Ba4GeAs4 (P-43n, no. 218) / r2SCAN+rVV10 / bulk over shear modulus 1.86 / longitudinal sound speed 3.72 km/s / transverse sound speed 2.08 km/s / mean sound speed 2.32 km/s / Debye temperature 214 K / minimum lattice thermal conductivity 0.42 W/(m K)
ordered NaSe0.5S0.5 (P-6m2, no. 187) / HSE06 / computed least direct gap 1.76 eV / computed band gap with spin-orbit coupling 1.65 eV
AgBSe2 (Pna2_1, no. 33) / HSE06 / computed band gap 2.74 eV
ZnPt5 (P4/mmm, no. 123) / MS-B86bl / energy of formation -0.18 eV/atom
Sc2Mg2Te5 (C2/m, no. 12) / r2SCAN+rVV10 / energy of formation -1.25 eV/atom
AlPdMg4 (I422, no. 97) / r2SCAN / states at the Fermi level 0.29 per eV per atom
C8H4F4N2O4 (C2/c) / r2SCAN+rVV10 / electrons per atom (filled shells, C 2p) 2.5 / band centre from the valence band top (filled shells, C 2p) -5.73 eV / electrons per atom (filled shells, H 1s) 0.6 / band centre from the valence band top (filled shells, H 1s) -6.00 eV / electrons per atom (filled shells, O 2p) 4.4 / band centre from the valence band top (filled shells, O 2p) -3.76 eV
AlCuNiTi (P-3m1, no. 164) / RPA@r2SCAN / energy of formation -0.40 eV/atom
ZnIr2Ti (Fm-3m, no. 225), iridium-193 Mössbauer spectra / r2SCAN / isomer shift against Ir metal (Ir) -0.02 mm/s / quadrupole splitting (Ir) 0.00 mm/s
NaThO5As (C2/c, no. 15) / r2SCAN / volume 16.9 Å³/atom
V2TiBaO8 (C2/m, no. 12), electrons as charge carriers / HSE06 with spin–orbit coupling / highest power factor over relaxation time (300 K) 6.5 ×10¹⁰ W/(m K² s) / highest power factor over relaxation time (600 K) 14 ×10¹⁰ W/(m K² s) / highest power factor over relaxation time (900 K) 19 ×10¹⁰ W/(m K² s)
GaNiIrMg (F-43m, no. 216) / LDA / elastic constant C44 101.2 GPa / Poisson's ratio (Hill average) 0.384
RhRu3Hf4 (Pmmm, no. 47) / r2SCAN / colour CIELAB (L*) 73 / colour CIELAB (a*) 2 / colour CIELAB (b*) 3 / colour CIELAB (C*) 4
GaCu3Mn3Ge (Amm2, no. 38) / r2SCAN / shear modulus 42 GPa / Young's modulus 110 GPa
SnYSi (Cmcm, no. 63) / r2SCAN / electrons per atom (filled shells, Si 3p) 2.9 / band centre from the Fermi level (filled shells, Si 3p) -2.90 eV
WNi6Ir (Fmmm) / r2SCAN / reflectance (450 nm) 64 % / reflectance (550 nm) 66 % / reflectance (633 nm) 66 % / reflectance (650 nm) 66 %